{"formula": "monoclinic CaO4Sr", "sg": "C2/m, #12", "case": "(100) slab, O termination above O and SrCa, from the bulk band edges", "xc": "HSE06 hybrid DFT", "conduction band minimum below the vacuum level [eV]": 1.11}
{"formula": "triclinic KLi4NbO5", "sg": "P-1, #2", "case": "calculated at 600 K", "xc": "r2SCAN meta-GGA", "a-axis lattice thermal conductivity of a single 100 nm grain [W/m·K]": 1.9, "lattice thermal conductivity along the b axis within a single 100 nm grain [W/m·K]": 1.5, "lattice thermal conductivity along the c axis within a single 100 nm grain [W/m·K]": 1.4}
{"formula": "cubic IrMn2V", "sg": "Fm-3m, #225", "xc": "r2SCAN meta-GGA", "Re εr at 633 nm wavelength": 21, "ε2 at 633 nm": 27}
{"formula": "amorphous La42Ta31Ge27 oxide", "xc": "r2SCAN+rVV10", "remark": "a learned potential made the glass", "mean Born effective charge of germanium [e]": 3.52, "mean Born effective charge of lanthanum [e]": 4.24, "mean Born effective charge of oxygen [e]": -2.26, "mean Born effective charge of tantalum [e]": 5.37}
{"formula": "monoclinic CsInSb4", "sg": "C2, #5", "xc": "r2SCAN+rVV10", "density [g/cm^3]": 5.06, "energy relative to competing phases [meV atom⁻¹]": 36, "cohesive energy [eV/atom]": 2.72}
{"formula": "tetragonal AsSi2Zr5", "sg": "I4/mcm, #140", "xc": "r2SCAN meta-GGA", "unscreened free-carrier plasma energy ħω_p [eV]": 2.48, "smallest principal value of unscreened ħω_p [eV]": 2.16, "lowest plasmon energy ħω_pl [eV]": 17.74, "fraction of incident sunlight absorbed by an opaque specimen [%]": 47, "visible transmittance T_vis at a film thickness of 10 nm [%]": 28, "width of the hyperbolic frequency range [eV]": 0.00}
{"formula": "monoclinic O4WZn", "xc": "r2SCAN meta-GGA", "softest optical mode frequency at q = 0 (negative if unstable) [cm^-1]": 87.19}
{"formula": "cubic AlCo2Cr", "sg": "Fm-3m, #225", "xc": "r2SCAN meta-GGA", "V/N [Å^3/atom]": 11.4}
{"formula": "trigonal PtSSe5Sn2", "sg": "P3m1, #156", "case": "at 4 GPa", "xc": "B3LYP", "calculated E_gap [eV]": 0.72}
{"formula": "monoclinic AuCsP2S7", "sg": "C2/c, #15", "xc": "r2SCAN+rVV10 shifted to the HSE06 gap", "refractive index n for 589 nm light polarised at 41° to the c axis": 2.27, "b-axis refractive index at 589 nm": 2.36, "real part of the refractive index at 589 nm with the electric field 41° off the a axis": 2.81}
{"formula": "rhombohedral Al2AsIn2P3", "sg": "R3m, #160", "case": "+3% (0001) biaxial strain, out-of-plane dimension fixed", "xc": "r2SCAN meta-GGA", "softest optical mode frequency at q = 0 (negative if unstable) [cm^-1]": 45.38}
{"formula": "tetragonal Ga2La2Sn", "sg": "P4/mbm, #127", "xc": "r2SCAN meta-GGA", "Bader partial charge averaged over La sites [e]": 1.30, "Bader partial charge averaged over Ga sites [e]": -0.92, "Bader partial charge averaged over Sn sites [e]": -0.76}
{"formula": "ZnGa2O4(100) [Fd-3m] with a Co2FeAl(100) [Fm-3m] overlayer", "xc": "r2SCAN+rVV10 with HSE06 band edges", "remark": "this method failed a lab check: a barrier's change between two metals on one substrate", "n-type barrier height [eV]": 1.14, "p-type barrier height [eV]": 3.28}
{"formula": "monoclinic AgAtCl2", "sg": "C2/m, #12", "xc": "r2SCAN+rVV10", "mh* (∥ b) [m_e]": 0.34, "valence-band hole effective mass at an angle of 11° to the reciprocal axis a* [m_e]": 2.8, "valence-band hole effective mass at an angle of 11° to c [m_e]": 5.2}
{"formula": "C9H14Br2N4", "sg": "P21/m", "xc": "r2SCAN+rVV10", "K0 [GPa]": 13}
{"formula": "monoclinic BCaO5Ru", "sg": "C2/c, #15", "xc": "r2SCAN meta-GGA", "me* [m_e]": 1.10}